DFT results

Formula  Symmetry  Case  Functional  Result
Hf2Ga3C4  P63/mmc  -  DFT-LDA  volume 11.7 Å3/atom
monoclinic Ba₄IrAg  C2/c  iridium-193 Mössbauer spectra  r2SCAN meta-GGA  Ir Mössbauer isomer shift with respect to iridium metal 2.93 mm/s